monoclinic In<sub>3</sub>Al<sub>2</sub>N<sub>3</sub>P<sub>2</sub> (space group Cm), neutral missing In atom (v<sub>In</sub>) (site 3 of 3), supercell of 30 atoms by DFT (LDA) (remark: doubtful: the moment doesn't fit the electron count, so bands are partly filled on this k-mesh) -> total spin magnetic moment of the cell 0.832 Bohr magnetons, highest spin moment of any atom 0.243 Bohr magnetons
trigonal ordered InTe<sub>0.125</sub>S<sub>0.25</sub>Se<sub>0.625</sub> (space group P3m1), P on the S site (P<sub>S</sub>) (site 1 of 2), substituted fraction x = 1/6 by N12 (remark: doubtful) -> total spin magnetic moment of the cell 0.124 Bohr magnetons, highest spin moment of any atom 0.024 Bohr magnetons
monoclinic MgVSiO<sub>5</sub> (space group Cc), neutral missing vanadium atom (Va<sub>V</sub>), supercell of 32 atoms by DFT-PBEsol -> total spin magnetic moment of the cell 1 Bohr magnetons, highest spin moment of any atom 0.414 Bohr magnetons
rhombohedral SrB<sub>2</sub>MnO<sub>6</sub> (space group R-3), neutral missing Sr atom (v<sub>Sr</sub>), supercell of 40 atoms by r2SCAN+rVV10 -> total spin magnetic moment of the cell 10 Bohr magnetons, highest spin moment of any atom 2.727 Bohr magnetons
tetragonal Ba<sub>2</sub>LaNbO<sub>6</sub> (space group I4/m), neutral missing O atom (v<sub>O</sub>) (6-fold site), supercell of 40 atoms by DFT-r2SCAN (remark: doubtful: the moment doesn't fit the electron count, so bands are partly filled on this k-mesh) -> total spin magnetic moment of the cell 1.333 Bohr magnetons, highest spin moment of any atom 0.099 Bohr magnetons
triclinic MgCd<sub>2</sub>Sn<sub>3</sub>O<sub>6</sub> (space group P1), N on the O site (N<sub>O</sub>) (next to 2 Cd and 2 Sn), substituted fraction x = 1/12 by rVV10 (remark: doubtful: it relaxed to a cell whose proportions differ from the given one's by over 8%) -> total spin magnetic moment of the cell 0.556 Bohr magnetons, highest spin moment of any atom 0.185 Bohr magnetons
trigonal Ba<sub>2</sub>Sr<sub>7</sub> (space group P-31m), neutral missing Ba atom (v<sub>Ba</sub>), supercell of 27 atoms by DFT-PBEsol (remark: doubtful: the moment doesn't fit the electron count, so bands are partly filled on this k-mesh) -> total spin magnetic moment of the cell 2.166 Bohr magnetons, highest spin moment of any atom 0.068 Bohr magnetons
cubic CrAsSe (space group P2<sub>1</sub>3), neutral missing Cr atom (v<sub>Cr</sub>), supercell of 24 atoms by r2SCAN+rVV10 -> total spin magnetic moment of the cell 18 Bohr magnetons, highest spin moment of any atom 3.067 Bohr magnetons